Simulation summary

r²SCAN gives intermetallic TaW$_3$ (Immm) an intrinsic resistivity at 300 K of 4.3 micro-ohm cm. r²SCAN gives In2B (Immm) a magnetization M of 0.00 μ_B/atom. r²SCAN+SOC predicts that intermetallic LiCu$_4$Zn$_4$ (I4/mmm) has a near-Fermi-level density of states (DOS, window half-width ≈ 0.4 eV) of 0.257 states/eV per atom. r²SCAN predicts that Lu$_6$SeO$_{12}$ (R-3) has a basal-plane hole effective mass of 2.8 m_e and a m*$_h$,∥c of 6.9 m_e. r²SCAN gives ScRu$_2$GaC (scandium ruthenium gallium carbide) (Cmcm) a mean interband ε″ (800–2500 nm) of 33. HSE gives Cd$_4$Cu$_2$S$_5$O (C2/m) a calculated electronic band gap of 0.00 eV. r²SCAN+U predicts that TiNbO4 (P21/c) (remark: has imaginary modes; may be too low, without LO-TO splitting) has a phonon cutoff frequency of 837 1/cm. r²SCAN gives NaGaO2 (R-3m) (at 600 K) a phonon frequency below which 50% of the heat is carried for a grain size of 100 nm of 138 1/cm and a phonon frequency below which 90% of the heat is carried for a grain size of 100 nm of 306 1/cm. optPBE-vdW predicts that Li$_2$Hg$_2$TeSe (C2/m) has a cell volume per atom of 27.4 Å³/atom. r²SCAN+U gives Cr2P4O13 (P21/c) (at 300 K) a lattice thermal conductivity κ$_L$ of 2.8 W m-1 K-1, an isotopically pure lattice thermal conductivity of 2.8 W m-1 K-1, a lattice thermal conductivity including grain-boundary scattering (100 nm grains) of 2.3 W m-1 K-1, a phonon thermal diffusivity D$_{ph}$ of 1.3 mm²/s, a ρc_v of 2.15 MJ/(m³ K) and a C$_v$-weighted anharmonic phonon linewidth as % of frequency of 1.7. r²SCAN gives ThCo (Cmcm) a critical temperature T$_c$ (Coulomb pseudopotential μ* = 0.10) of 0.90 K and a critical temperature T$_c$ (Coulomb pseudopotential μ* = 0.16) of 0.22 K. r²SCAN gives Ta2V3Rh (P63/mmc) a Fermi-level density of states of 0.86 per eV per atom. r²SCAN gives TiAgB (titanium silver boride) (R-3m) a number of electrons in occupied 3d states per Ti atom of 2.9, a DOS-weighted average of E − E$_F$ over occupied Ti 3d states of -2.08 eV, a number of electrons in occupied 4d states per Ag atom of 9.8, a DOS-weighted average of E − E$_F$ over occupied Ag 4d states of -4.82 eV, a number of electrons in occupied 2p states per B atom of 2.6 and a DOS-weighted average of E − E$_F$ over occupied B 2p states of -5.04 eV. r²SCAN+rVV10 predicts that TiSrTl2S4 (021) (P2_12_12, orthorhombic) has a specific surface energy of 0.42 J/m2. r²SCAN predicts that CaAc$_2$IrO$_6$ (calcium actinium iridium oxide) (P2$_1$/c) has a number of electrons in occupied 2p states per O atom of 4.9 and an occupied O 2p band center relative to the valence band maximum of -3.72 eV. r²SCAN+rVV10 predicts that amorphous hafnium strontium oxynitride (Hf$_{0.58}$Sr$_{0.42}$O$_{0.874}$N$_{0.471}$) (remark: a learned potential made the glass) has a harmonic vibrational heat capacity per unit mass at 500 K of 0.332 J/g·K and a harmonic vibrational heat capacity per unit mass at 600 K of 0.340 J/g·K. r²SCAN+rVV10 shifted to the HSE06 gap gives C$_{11}$H$_{14}$BrNO$_3$ (P2$_1$) a photon energy at which the direct absorption coefficient reaches 1 μm⁻¹ of 5.76 eV, a calculated energy difference ΔE (absorption onset minus band gap) of 0.03 eV, a photon energy at which the direct absorption coefficient reaches 10 μm⁻¹ of 5.76 eV, an absorption coefficient at 589 nm from direct transitions of 0.00 per μm and an ideal solar cell efficiency η (thickness L = 0.5 μm, direct absorption) of 0.0 %. r²SCAN predicts that intermetallic Ba$_2$Pt$_9$Al$_{16}$ (Immm) has a Fermi-level density of states of 0.36 per eV per atom. r²SCAN+SOC predicts that hole-type charge carriers in orthorhombic cesium alanate (remark: The holes are so heavy that they may hop rather than move in bands, which the calculation assumes) has a peak thermoelectric power factor per relaxation time at 300 K of 16 ×10¹⁰ W/(m K² s) and a peak thermoelectric power factor per relaxation time at 900 K of 17 ×10¹⁰ W/(m K² s). r²SCAN gives the intermetallic Mn$_4$CuZnGa$_2$ (11-20) surface (R-3m) a vacuum work function of 4.44 eV. GGA-PBEsol predicts that InGa$_2$AlSb$_4$ (indium gallium aluminum antimonide) (R3m) has a G$_{Hill}$ of 26.05 GPa, an E$_{Hill}$ of 66.40 GPa, an elastic stiffness constant C$_{11}$ of 86.72 GPa, an elastic stiffness constant C$_{12}$ of 32.50 GPa, an elastic stiffness constant C$_{13}$ of 26.94 GPa and an elastic stiffness constant C$_{33}$ of 95.73 GPa. DFT-LDA gives MgBeGe2P4 (I-4) a calculated electronic band gap of 1.08 eV. r²SCAN+U predicts that K2MoF5 (C2/c) has a magnetization M of 0.00 μ_B/atom. HSE predicts that RbLi2F3 (I4/mmm) has a cell volume per atom of 12.4 Å³/atom. HSE gives Ba$_3$Ti$_3$O$_6$(BO$_3$)$_2$ (P-62m) a calculated electronic band gap of 3.76 eV. r²SCAN gives ScNi2RuC (P4/mmm) a number of electrons in occupied 3d states per Sc atom of 1.8, a DOS-weighted average of E − E$_F$ over occupied Sc 3d states of -3.02 eV, a number of electrons in occupied 3d states per Ni atom of 8.8, a DOS-weighted average of E − E$_F$ over occupied Ni 3d states of -2.51 eV, a number of electrons in occupied 4d states per Ru atom of 7.2 and a DOS-weighted average of E − E$_F$ over occupied Ru 4d states of -3.13 eV. r²SCAN+U predicts that HfMoO$_4$ (hafnium molybdenum oxide) (C2/m) (at T = 600 K) has a wavenumber below which vibrational modes carry 50% of the heat current of 88 1/cm and a wavenumber below which vibrational modes carry 90% of the heat current of 262 1/cm. r²SCAN gives CaIn$_2$As$_2$ (calcium indium arsenide) (R-3m) a K$_0$ of 53 GPa. r²SCAN+rVV10 gives C$_2$H$_6$BiN$_9$OS (P-1) a 11 component of the elastic stiffness tensor in Voigt notation of 51.2 GPa, a 12 component of the elastic stiffness tensor in Voigt notation of 22.1 GPa, a 13 component of the elastic stiffness tensor in Voigt notation of 12.3 GPa, a 22 component of the elastic stiffness tensor in Voigt notation of 38.2 GPa, a 23 component of the elastic stiffness tensor in Voigt notation of 16.1 GPa and a 33 component of the elastic stiffness tensor in Voigt notation of 37.7 GPa. r²SCAN gives Pd12InBi3 (P4/mmm) a Fermi-level density of states of 0.48 per eV per atom. HSE predicts that bismuth diselenide (BiSe$_2$) (C2/m) has a calculated electronic band gap of 1.03 eV. r²SCAN with HSE06 band edges gives the F$_\text{Se}$ defect in Ta$_2$Pt$_3$Se$_8$ (tantalum platinum selenide) (Pbam) (Wyckoff site 4h, x = 0.07, y = 0.37, z = 0.5, growth conditions giving the lowest defect formation energy) an energy of formation for net charge +1 with the electron chemical potential at the VBM of 1.54 eV and an energy of formation for net charge -1 with the electron chemical potential at the VBM of 3.27 eV.